Simulation summary

| Crystal | Space group | Case | Functional | Remark | Result |
|---|---|---|---|---|---|
| TaNb2Ru3Ni3Cu3 | P-1 | - | rev-vdW-DF2 | - | density of states within about 0.4 eV of the Fermi level 0.402 states/eV per atom |
| HfPd4Pt4 | I4/mmm | - | DFT-r2SCAN | - | field gradient's asymmetry (Hf) 0.00; field gradient Vzz (Pd) 2.66 ×10²¹ V/m²; field gradient's asymmetry (Pd) 0.60 |
| amorphous Te0.5Se0.39Sb0.11 | - | - | r²SCAN+rVV10 | a learned potential made the glass | harmonic heat capacity (500 K) 0.229 J/(g K); harmonic heat capacity (600 K) 0.229 J/(g K) |
| CsRbZn2As2 | P-3m1 | - | r²SCAN+rVV10 | - | energy above hull 2 meV/atom; cohesive energy 2.42 eV/atom; density 4.77 g/cm³ |
| Be4Te3Se | P-4m2 | Be vacancy (VBe), Wyckoff position 2g (0, 0.5, 0.61) | r²SCAN with HSE06 band edges | further charges may be stable | zero phonon line (electron capture at charge -1) 1.63 eV |
| Pm-3m FeRh (100)/C2/m Ga2O3 (100) interface | - | - | r²SCAN+rVV10 with HSE06 band edges | this method failed a lab check: a barrier's change between two metals on one substrate | electron barrier 0.0743 eV; hole barrier 4.09 eV |
| (010)-oriented Hf2Mo3Ge4 surface | P2_1/c | thickness t = 10.2 Å | r²SCAN+D3(BJ) | - | work function 3.85 eV |
| Sr2Na2NiO2Se2 | I4/mmm | - | PET-OMat-S (machine-learned potential) | - | lowest optical phonon at the zone centre (negative if imaginary) 62.90 cm⁻¹ |
| KGdTe2 | R-3m | - | r²SCAN+rVV10 and PBEsol | - | highest polar longitudinal frequency 167 cm-1 |
| Mo2Mn4Zn3C3 | C2/c | - | DFT-r2SCAN | - | volume 12.0 Å³/atom |
| CsKCdO2 | C2/m | - | r²SCAN+rVV10 | - | mean electron effective mass 0.33 m_e |
| Mg2ZnIn | Pmmm | - | DFT-r2SCAN | - | absorption of a small sphere in water (400 to 700 nm) 6.7 μm²/μm³; absorption of a small sphere in water (700 to 1350 nm) 1.9 μm²/μm³ |
| YRhSbO | P4/nmm | - | DFT-r2SCAN | - | field gradient Vzz (Y) 9.04 ×10²¹ V/m²; field gradient's asymmetry (Y) 0.00; field gradient Vzz (Rh) 4.21 ×10²¹ V/m²; field gradient's asymmetry (Rh) 0.00; field gradient Vzz (Sb) -9.40 ×10²¹ V/m²; field gradient's asymmetry (Sb) 0.00 |
| CuScTe2 | C2/m | - | HSE06+SOC | - | undoped conductivity over relaxation time (300 K) 0.00019 ×10¹⁸ per Ω m s; undoped conductivity over relaxation time (600 K) 0.056 ×10¹⁸ per Ω m s; undoped conductivity over relaxation time (900 K) 0.52 ×10¹⁸ per Ω m s |
| ZnB9N | R-3m | (0001) surface, ending in Zn over 3 B | DFT-r2SCAN | - | tensile surface stress averaged over directions 0.6 N/m |
| Sr2Zn2O2SeS | P3m1 | - | DFT-r2SCAN | - | bulk modulus 66 GPa |
| BaMnAlF7 | C2/c | - | r²SCAN+U | - | elastic constant (C44) 27.8 GPa; elastic constant (C55) 29.2 GPa; elastic constant (C66) 29.2 GPa; elastic constant (C15) -8.8 GPa; elastic constant (C25) -2.9 GPa; elastic constant (C35) 4.5 GPa |
| MoW3Co2Ni8Cu2 | I4/mmm | - | PET-OMat-S (machine-learned potential) | - | transverse speed of sound in a polycrystal 2.194 km/s; elastic Debye temperature 321.4 K |
| Fr3P2Cl9 | P-3m1 | - | r²SCAN+rVV10 | - | computed band gap 2.27 eV |
| La2PH2I | P-3m1 | - | DFT-r2SCAN | - | electron density of states mass 2.3 m_e; effective density of conduction states at 300 K 8.5e+19 per cm³; distance to the next conduction band 1.03 eV; hole mass 0.47 m_e; hole density of states mass 1.2 m_e; effective density of valence states at 300 K 3.3e+19 per cm³ |
| WCo4 | I4/m | - | PBEsol+DMFT | - | largest lasting moment of a d shell in the paramagnet 0.380 μB; largest instantaneous moment of a d shell 1.496 μB; mass enhancement of the quasiparticles 1.634 |
| (110)-oriented AgTeI surface | C2/m | thickness t = 11.7 Å | DFT-r2SCAN | - | mean distance to the nearest neighbour 2.746 Å; distance between the film's outermost nuclei 11.84 Å; shortest distance between two atoms 2.700 Å |
| Ba2Zn3In4Al | P-4m2 | - | DFT-r2SCAN | - | interband ε2 (3 eV) 15; interband ε2 (5 eV) 4.6 |
| Mg6RhPt | C2/m | neutral antisite Mg on the Rh sublattice (MgRh), vs. pure elements, 32 atoms/cell | DFT-PBEsol | - | formation energy 1.05 eV |